| Compound | Space group | System | Method | Remark | Formation energy [eV] |
|---|---|---|---|---|---|
| Cs₂Li₂ThSe₄ | C2/m | neutral missing Cs atom, 27-atom supercell, referenced to the pure elements | hybrid DFT (HSE06) | doubtful: it includes the strain energy of another functional's geometry | 3.62 |